DFT results

r2SCAN predicts that the HfWC2 (001) surface in I41/amd, No. 141 has a work function of 3.6 eV.
r2SCAN gives the ordered Zr2.5Ti0.5Zn2 (100) surface in P4/mmm, No. 123 (top layer TiZn4, then 5 Zr) a work function of 3.9 eV.
r2SCAN gives the (010) surface of Hf3ZrO in P-1 a work function of 3.6 eV.
r2SCAN gives the La3Co2Zn2 (20-1) surface in C2/m, No. 12 (top layer half a layer of La, then LaZn) a work function of 2.7 eV.
r2SCAN gives the Y3Ni2Ge3 (001) surface in Cmcm, No. 63 (top layer Y, then Ni) a work function of 2.8 eV.
r2SCAN gives the NaCl-type RhH (110) surface (top layer RhH, then RhH) a work function of 4.5 eV.
rev-vdW-DF2 gives a slab cut parallel to the (101) plane of TaCu5 (about 10 Å thick ({301} on the underlying tetragonal axes), with Pt for the outermost Cu) a work function of 5.4 eV.
r2SCAN gives the Ti5Si4 (100) surface in Pnma, No. 62 (top layer Si, then Ti3Si2) a work function of 3.9 eV.